Computed values

## cubic AgMo3 [Pm-3n, no. 223]
PET-OMAD-S (machine-learned potential) results
G_VRH: 75.42 GPa
Young's modulus E in the Hill approximation: 204.6 GPa
elastic constant C11: 405.7 GPa
elastic constant C12: 154.2 GPa
elastic constant C44: 52.87 GPa
isotropic Poisson ratio (VRH): 0.357

## monoclinic Sn3Ge3S3TeSe2 [Cm, no. 8]
PET-MAD-S 1.6 (machine-learned potential) results
G_VRH: 18.39 GPa
Young's modulus E in the Hill approximation: 44.90 GPa
maximum zone-centre phonon frequency ω_max of the modelled cell: 225.2 1/cm
mixing enthalpy with respect to R3m SnGeSTe and R3m SnGeSSe: -0.482 meV per atom
isotropic Poisson ratio (VRH): 0.221
polycrystalline longitudinal elastic wave velocity v_l: 3.171 km s⁻¹

## triclinic RbPH [P1, no. 1]
DFT-PBEsol results
G_VRH: 3.62 GPa
Young's modulus E in the Hill approximation: 9.76 GPa
isotropic Poisson ratio (VRH): 0.349
polycrystalline longitudinal elastic wave velocity v_l: 2.568 km s⁻¹
aggregate shear-wave velocity V_S: 1.236 km s⁻¹

## Hf2PtSi2 [Immm]
SevenNet-0 (machine-learned potential) results
G_VRH: 56.66 GPa
Young's modulus E in the Hill approximation: 154.0 GPa
isotropic Poisson ratio (VRH): 0.359
polycrystalline longitudinal elastic wave velocity v_l: 4.624 km s⁻¹
aggregate shear-wave velocity V_S: 2.168 km s⁻¹
elastic Debye temperature θ_D: 283.9 K

## TaRuBi [F-43m]
PET-OMat-S (machine-learned potential) results
G_VRH: 43.57 GPa
Young's modulus E in the Hill approximation: 120.2 GPa
elastic constant C11: 234.0 GPa
elastic constant C12: 133.4 GPa
elastic constant C44: 39.58 GPa
isotropic Poisson ratio (VRH): 0.380

## tetragonal Co2MgB2 [I4/mmm, no. 139]
MACE-MPA-0 (machine-learned potential) results
G_VRH: 100.3 GPa
Young's modulus E in the Hill approximation: 250.3 GPa
elastic constant C11: 285.2 GPa
elastic constant C12: 126.9 GPa
elastic constant C13: 107.4 GPa
elastic constant C33: 243.8 GPa

## La2Ni2Al [Immm]
SevenNet-l3i5 (machine-learned potential) results
G_VRH: 16.48 GPa
Young's modulus E in the Hill approximation: 45.94 GPa
isotropic Poisson ratio (VRH): 0.394
polycrystalline longitudinal elastic wave velocity v_l: 3.764 km s⁻¹
aggregate shear-wave velocity V_S: 1.573 km s⁻¹
elastic Debye temperature θ_D: 191.8 K

## orthorhombic GaAg5Mn2 [Pbam, no. 55]
PET-OMat-S (machine-learned potential) results
remark: not the ground state
G_VRH: 24.87 GPa
Young's modulus E in the Hill approximation: 68.05 GPa
isotropic Poisson ratio (VRH): 0.368
polycrystalline longitudinal elastic wave velocity v_l: 3.688 km s⁻¹
aggregate shear-wave velocity V_S: 1.685 km s⁻¹
elastic Debye temperature θ_D: 219.8 K

## monoclinic ZnCdSiO4 [P2/m, no. 10]
MACE-MPA-0 (machine-learned potential) results
G_VRH: 62.85 GPa
Young's modulus E in the Hill approximation: 168.7 GPa
isotropic Poisson ratio (VRH): 0.342
polycrystalline longitudinal elastic wave velocity v_l: 6.513 km s⁻¹
aggregate shear-wave velocity V_S: 3.191 km s⁻¹
elastic Debye temperature θ_D: 489.2 K

## LuHfZr2N4 [P2/m]
SevenNet-l3i5 (machine-learned potential) results
G_VRH: 125.9 GPa
Young's modulus E in the Hill approximation: 321.9 GPa
isotropic Poisson ratio (VRH): 0.278
polycrystalline longitudinal elastic wave velocity v_l: 6.413 km s⁻¹
aggregate shear-wave velocity V_S: 3.554 km s⁻¹
elastic Debye temperature θ_D: 510.3 K

## cubic AlY3C [Pm-3m, no. 221]
PET-OMAD-S (machine-learned potential) results
G_VRH: 67.20 GPa
Young's modulus E in the Hill approximation: 157.2 GPa
elastic constant C11: 180.7 GPa
elastic constant C12: 28.63 GPa
elastic constant C44: 61.88 GPa
isotropic Poisson ratio (VRH): 0.170

## tetragonal Cs2TeCl4Br2 [I4/mmm, no. 139]
PET-OMAD-S (machine-learned potential) results
G_VRH: 5.78 GPa
Young's modulus E in the Hill approximation: 14.56 GPa
elastic constant C11: 18.77 GPa
elastic constant C12: 4.72 GPa
elastic constant C13: 7.09 GPa
elastic constant C33: 15.12 GPa

## triclinic GaInB2P4 [P1, no. 1]
PET-OMat-S (machine-learned potential) results
G_VRH: 56.84 GPa
Young's modulus E in the Hill approximation: 143.1 GPa
maximum zone-centre phonon frequency ω_max of the modelled cell: 638.0 1/cm
ΔE vs. Amm2 order: -5.273 meV per atom
isotropic Poisson ratio (VRH): 0.259
calculated Vickers hardness (empirical relation): 8.583 GPa

## Sn5Ge4C3 [Cm]
PET-OMat-S (machine-learned potential) results
G_VRH: 18.95 GPa
Young's modulus E in the Hill approximation: 50.00 GPa
isotropic Poisson ratio (VRH): 0.320
polycrystalline longitudinal elastic wave velocity v_l: 3.464 km s⁻¹
aggregate shear-wave velocity V_S: 1.784 km s⁻¹
elastic Debye temperature θ_D: 214.3 K

## TaTiMo2 [C2/m]
SevenNet-0 (machine-learned potential) results
G_VRH: 33.75 GPa
Young's modulus E in the Hill approximation: 95.89 GPa
isotropic Poisson ratio (VRH): 0.421
polycrystalline longitudinal elastic wave velocity v_l: 4.831 km s⁻¹
aggregate shear-wave velocity V_S: 1.788 km s⁻¹
elastic Debye temperature θ_D: 237.2 K

## Pt2TiTeSe5 [Cm]
DFT-PBEsol results
G_VRH: 21.38 GPa
Young's modulus E in the Hill approximation: 54.78 GPa
isotropic Poisson ratio (VRH): 0.281
polycrystalline longitudinal elastic wave velocity v_l: 2.905 km s⁻¹
aggregate shear-wave velocity V_S: 1.603 km s⁻¹
elastic Debye temperature θ_D: 191.9 K

## Mo3Co3Al2 [R32]
MACE-MPA-0 (machine-learned potential) results
G_VRH: 53.00 GPa
Young's modulus E in the Hill approximation: 146.7 GPa
elastic constant C11: 289.2 GPa
elastic constant C12: 195.9 GPa
elastic constant C13: 161.7 GPa
elastic constant C33: 278.9 GPa

## trigonal AuSbAs [P3m1, no. 156]
PET-OMAD-S (machine-learned potential) results
G_VRH: 36.16 GPa
Young's modulus E in the Hill approximation: 95.55 GPa
elastic constant C11: 130.3 GPa
elastic constant C12: 56.10 GPa
elastic constant C13: 77.21 GPa
elastic constant C33: 121.3 GPa

## Zr3PtRhPdAlIn2 [Pm]
MACE-MPA-0 (machine-learned potential) results
G_VRH: 43.00 GPa
Young's modulus E in the Hill approximation: 114.8 GPa
maximum zone-centre phonon frequency ω_max of the modelled cell: 300.6 1/cm
isotropic Poisson ratio (VRH): 0.335
polycrystalline longitudinal elastic wave velocity v_l: 4.367 km s⁻¹
aggregate shear-wave velocity V_S: 2.175 km s⁻¹

## tetragonal Co5Fe4 [I4/mmm, no. 139]
EAM (force field) results
G_VRH: 42.93 GPa
Young's modulus E in the Hill approximation: 117.5 GPa
elastic constant C11: 257.7 GPa
elastic constant C12: 50.16 GPa
elastic constant C13: 137.8 GPa
elastic constant C33: 171.2 GPa

## Na2TiWN4 [I-4]
DFT-PBEsol results
G_VRH: 35.73 GPa
Young's modulus E in the Hill approximation: 91.77 GPa
elastic constant C11: 125.1 GPa
elastic constant C12: 35.33 GPa
elastic constant C13: 56.43 GPa
elastic constant C33: 92.32 GPa

## monoclinic Cd4BeMgS6 [Cm, no. 8]
PET-MAD-S 1.6 (machine-learned potential) results
G_VRH: 21.42 GPa
Young's modulus E in the Hill approximation: 57.92 GPa
isotropic Poisson ratio (VRH): 0.352
polycrystalline longitudinal elastic wave velocity v_l: 4.761 km s⁻¹
aggregate shear-wave velocity V_S: 2.276 km s⁻¹
elastic Debye temperature θ_D: 269.6 K

## orthorhombic NbCa3N3 [Cmcm, no. 63]
DFT-PBEsol results
G_VRH: 46.83 GPa
Young's modulus E in the Hill approximation: 118.8 GPa
isotropic Poisson ratio (VRH): 0.268
polycrystalline longitudinal elastic wave velocity v_l: 6.390 km s⁻¹
aggregate shear-wave velocity V_S: 3.595 km s⁻¹

## tetragonal V8WMo [P4/n, no. 85], 2:2 superlattice
MACE-MPA-0 (machine-learned potential) results
G_VRH: 46.36 GPa
Young's modulus E in the Hill approximation: 129.4 GPa
isotropic Poisson ratio (VRH): 0.396
polycrystalline longitudinal elastic wave velocity v_l: 5.732 km s⁻¹
aggregate shear-wave velocity V_S: 2.377 km s⁻¹
elastic Debye temperature θ_D: 332.9 K